Simulation summary

At the BLYP level, Cd4O8SiSn [F-43m] shows a unit-cell volume (56 atoms) of 782.8 Å³.
At the PBEsol level, Ba3HfO9Sn2 [P4/mmm] shows a unit-cell volume of 211.6 Å³, a number of atoms in the cell of 15 and a volume per atom of 14.11 Å³.